Calculations on Ba3(AsO4)2 in R-3m with strained cells' stresses (r²SCAN) yield a longitudinal elastic constant cl (input to AMSET) of 126 GPa.
With r²SCAN shifted to the HSE06 gap, we obtain for InB3O6 in Ibam a refractive index along the a axis at 589 nm of 1.74, a refractive index at 589 nm for light polarized along b of 1.78 and a refractive index at 589 nm for light polarized along c of 1.81.
Calculations on Co3Ge in Fm-3m with r2SCAN yield an average Bader volume per Co atom of 10.8 Å³ and an average Bader volume per Ge atom of 12.9 Å³.
With r2SCAN, we obtain for SrTiNbIr2 in I-4m2 an ε2^inter(0.5 eV) of 57, an ε2^inter(0.75 eV) of 40, an ε2^inter(1 eV) of 20, an ε2^inter(1.25 eV) of 14, an ε2^inter(1.5 eV) of 16 and an ε2^inter(2 eV) of 15.
Calculations on Au8Sn2SiGeSb4 in C2/m with HSE06 yield an electronic DOS in a window of about ±0.4 eV centered on the Fermi energy of 0.374 states/eV per atom.
Calculations on PdRuF6 in P-31c with HSE06 yield a computed energy gap of 2.3 eV.
With r²SCAN+rVV10 with HSE06 band edges, we obtain for Cd(0001) on Mg-ended KMgF3(001) (cubic perovskite structure) an n-type Schottky barrier height of 4.29 eV.
Calculations on CoInTiS3 in P2_1/m with r²SCAN and PBEsol+U yield a high-frequency dielectric constant of 14.6, an ionic dielectric constant of 17.3, a refractive index n of 3.82, a n_max − n_min of 0.638, a sub-gap reflectivity R of 0.342 and an αe of 24.0 Å³ per formula unit.
Calculations on Ga4SnSb2Te in I-42m with r²SCAN+rVV10 and r²SCAN yield a maximum longitudinal piezoelectric stress coefficient of 0.34 C/m2, a max. longitudinal piezo coefficient d of 4.4 pC/N, a highest piezoelectric d constant for shear deformation of 7.7 pC/N, a magnitude of the hydrostatic piezoelectric coefficient dh of 0.0 pC/N, a largest longitudinal piezoelectric voltage constant of 28.0 mV m/N and a maximum k_t² of 0.7 %.
Calculations on TlTbS2 in R-3m with r²SCAN+rVV10 yield an energy separation between the two highest valence bands of 1.04 eV.
Calculations on Pmc21 ScAlN2(110) [wurtzite (10-10)] on Ia-3 AgSbF6(110) with r²SCAN+rVV10 yield a W_sep of 1.23 J/m^2, a shortest interfacial contact distance of 1.89 Å and an interfacial dipole of -2.44 eV.
With r2SCAN, we obtain for the (101) surface of Nb2C in Pnma (ending in Nb over Nb and Nb) a surface energy of 2.9 J/m^2.
Calculations on ordered FeGe0.5Si0.5(102) in P4/mmm (no spin) with r2SCAN yield a work function Φ of 4.8 eV.
Calculations on TaRhNi4 in F-43m with PBEsol yield a bulk modulus B of 263 GPa.
With LDA, we obtain for Ag8CuSn3 in P3m1 (at 1 GPa) (remark: doubtful) an electronic DOS in a window of about ±0.4 eV centered on the Fermi energy of 0.354 states/eV per atom.
Calculations on CeCoAl4 in Pmma with r2SCAN yield an on-site magnetic moment m_Ce of 0.91 μ_B and an on-site magnetic moment m_Co of 0.04 μ_B.
With r²SCAN+rVV10, we obtain for V2GaC(0001) [P6_3/mmc] on a V2AlC(0001) [P6_3/mmc] substrate a W_sep of 6.31 J/m^2, a shortest interfacial contact distance of 2.76 Å and a contact potential difference (CPD) of -0.00261 eV.
Calculations on Y7ScO12 in C2/c with r²SCAN shifted to the HSE06 gap yield a static refractive index n(0) of 1.90, a high-frequency dielectric constant of 3.62, a refractive index at a wavelength of 589 nm of 1.93, a long-wavelength birefringence of 0.002, a birefringence at 589 nm of 0.003 and an Abbe value of 43.
Calculations on YCuTe2 in P-3m1 with HSE06 yield a minimum optical phonon frequency ω_min at the Γ point (imaginary modes negative) of 20.52 1/cm.
When MnS2 (Pa-3) is measured, the ordered moment is 5 μB (pyrite, for Mn). Calculations on pyrite-type MnS2 with revPBE+D3 (remark: D3 may have made this false) yield a spin magnetic moment of Mn of 1.33 μ_B.
With r²SCAN shifted to the HSE06 gap, we obtain for MgSb2H2F14 in Pnma a static refractive index n(0) of 1.38, a high-frequency dielectric constant of 1.89, a refractive index at a wavelength of 589 nm of 1.38, a long-wavelength birefringence of 0.003, a birefringence at 589 nm of 0.003 and an Abbe value of 89.
With r2SCAN, we obtain for ScMg2HfPd4 in R-3m a density of states at the Fermi level with spin-orbit coupling of 0.59 per eV per atom.
With r2SCAN, we obtain for NaTiS2 in P-3m1 a formation enthalpy of -1.6 eV per atom.
Calculations on a neutral missing Fe atom (V_Fe) in NbFeNiGa in F-43m (32-atom cell) with PBEsol (remark: doubtful) yield an electronic DOS in a window of about ±0.4 eV centered on the Fermi energy of 0.707 states/eV per atom, a spin polarisation near the Fermi level of -0.17 %, a total magnetic moment per cell of 9.308 μ_B and a maximum spin magnetic moment on a single atom of 1.366 μ_B.